DFT results

Calculations on K3AlSe3 [P21/c, No. 14] with r2SCAN+rVV10 yield a mean Bader basin volume (K) of 22.7 Å³, a mean Bader basin volume (Al) of 6.1 Å³ and a mean Bader basin volume (Se) of 45.7 Å³. Calculations on C12H10Br2CdN4S2 [C2/c, No. 15] with r2SCAN+rVV10 yield a mean Bader basin volume (Cd) of 17.1 Å³, a mean Bader basin volume (C) of 10.3 Å³, a mean Bader basin volume (N) of 16.9 Å³, a mean Bader basin volume (H) of 4.6 Å³, a mean Bader basin volume (S) of 26.9 Å³ and a mean Bader basin volume (Br) of 35.4 Å³. With r2SCAN+rVV10, we obtain for C14H15ClCuN2O7 [P-1, No. 2] a mean Bader basin volume (N) of 11.9 Å³, a mean Bader basin volume (H) of 4.6 Å³, a mean Bader basin volume (Cu) of 10.8 Å³, a mean Bader basin volume (C) of 8.8 Å³, a mean Bader basin volume (O) of 16.4 Å³ and a mean Bader basin volume (Cl) of 29.8 Å³. Calculations on Ac2CoSi3 [Fmmm, No. 69] with r²SCAN yield a mean Bader basin volume (Ac) of 25.6 Å³, a mean Bader basin volume (Co) of 18.7 Å³ and a mean Bader basin volume (Si) of 22.9 Å³. Calculations on Hg3S2I2 [Imma] with r2SCAN+rVV10 yield a mean Bader basin volume (Hg) of 24.1 Å³, a mean Bader basin volume (S) of 28.1 Å³ and a mean Bader basin volume (I) of 45.0 Å³. Calculations on ScRuPdSn [F-43m, No. 216] with r²SCAN yield a mean Bader basin volume (Sc) of 10.1 Å³, a mean Bader basin volume (Ru) of 20.4 Å³, a mean Bader basin volume (Pd) of 18.9 Å³ and a mean Bader basin volume (Sn) of 17.8 Å³. Calculations on Y2MnIr4P3 [P-4m2, No. 115] with r²SCAN yield a mean Bader basin volume (Y) of 14.0 Å³, a mean Bader basin volume (Mn) of 10.7 Å³, a mean Bader basin volume (Ir) of 19.8 Å³ and a mean Bader basin volume (P) of 14.6 Å³. Calculations on Au3Cd5 [I4/mcm, No. 140] with r²SCAN yield a mean Bader basin volume (Au) of 22.9 Å³ and a mean Bader basin volume (Cd) of 17.9 Å³. With r²SCAN, we obtain for Ba2PtO4 [I4/mmm, No. 139] a mean Bader basin volume (Ba) of 23.0 Å³, a mean Bader basin volume (Pt) of 12.1 Å³ and a mean Bader basin volume (O) of 13.0 Å³. With r²SCAN, we obtain for FeNi2Pt3 [Cmmm] a mean Bader basin volume (Fe) of 9.4 Å³, a mean Bader basin volume (Ni) of 10.2 Å³ and a mean Bader basin volume (Pt) of 16.8 Å³. Calculations on Ag3Sc3TiTe8 [R-3m, No. 166] with r2SCAN+rVV10 yield a mean Bader basin volume (Ag) of 20.3 Å³, a mean Bader basin volume (Sc) of 11.9 Å³, a mean Bader basin volume (Ti) of 11.4 Å³ and a mean Bader basin volume (Te) of 38.0 Å³. With r²SCAN, we obtain for BaSn4(PO4)6 [R-3, No. 148] a mean Bader basin volume (Ba) of 23.7 Å³, a mean Bader basin volume (Sn) of 9.5 Å³, a mean Bader basin volume (P) of 2.7 Å³ and a mean Bader basin volume (O) of 15.8 Å³. With r²SCAN, we obtain for FeCuZn4 [C2/m, No. 12] a mean Bader basin volume (Fe) of 12.9 Å³, a mean Bader basin volume (Cu) of 13.0 Å³ and a mean Bader basin volume (Zn) of 13.0 Å³. With r²SCAN, we obtain for Y7Ta3O18 [P-1, No. 2] a mean Bader basin volume (Y) of 12.3 Å³, a mean Bader basin volume (Ta) of 9.0 Å³ and a mean Bader basin volume (O) of 13.6 Å³. With r2SCAN+rVV10, we obtain for Ba(OH)2·3H2O [Pnma, No. 62] a mean Bader basin volume (Ba) of 24.2 Å³, a mean Bader basin volume (O) of 17.1 Å³ and a mean Bader basin volume (H) of 1.7 Å³. With r2SCAN+rVV10, we obtain for Y4As2PTe [P2/m, No. 10] a mean Bader basin volume (Y) of 15.7 Å³, a mean Bader basin volume (As) of 33.6 Å³, a mean Bader basin volume (P) of 32.9 Å³ and a mean Bader basin volume (Te) of 37.5 Å³. With r²SCAN, we obtain for FeIr3Al4 [P4/mmm, No. 123] a mean Bader basin volume (Fe) of 17.6 Å³, a mean Bader basin volume (Ir) of 22.6 Å³ and a mean Bader basin volume (Al) of 4.4 Å³. With r²SCAN, we obtain for HfCuZn2 [Cmcm] a mean Bader basin volume (Hf) of 15.1 Å³, a mean Bader basin volume (Cu) of 15.5 Å³ and a mean Bader basin volume (Zn) of 15.3 Å³. With r²SCAN, we obtain for AgAuS3 [P21/c] a mean Bader basin volume (Ag) of 20.8 Å³, a mean Bader basin volume (Au) of 26.0 Å³ and a mean Bader basin volume (S) of 22.0 Å³. Calculations on Li5I4Br [P3m1, No. 156] with r2SCAN+rVV10 yield a mean Bader basin volume (Li) of 4.1 Å³, a mean Bader basin volume (I) of 58.2 Å³ and a mean Bader basin volume (Br) of 48.8 Å³. Calculations on Ti5VGa6 [Immm, No. 71] with r²SCAN yield a mean Bader basin volume (Ti) of 11.7 Å³, a mean Bader basin volume (V) of 12.9 Å³ and a mean Bader basin volume (Ga) of 18.5 Å³. Calculations on K6NpO6 [R-3, No. 148] with r2SCAN+U yield a mean Bader basin volume (K) of 20.0 Å³, a mean Bader basin volume (Np) of 14.4 Å³ and a mean Bader basin volume (O) of 17.3 Å³. With r²SCAN, we obtain for La2Pt4InSi3 [P-4m2, No. 115] a mean Bader basin volume (La) of 20.5 Å³, a mean Bader basin volume (Pt) of 23.6 Å³, a mean Bader basin volume (In) of 16.8 Å³ and a mean Bader basin volume (Si) of 13.7 Å³. Calculations on Sc2Ir6P [Fm-3m, No. 225] with r²SCAN yield a mean Bader basin volume (Sc) of 9.7 Å³, a mean Bader basin volume (Ir) of 18.4 Å³ and a mean Bader basin volume (P) of 9.2 Å³.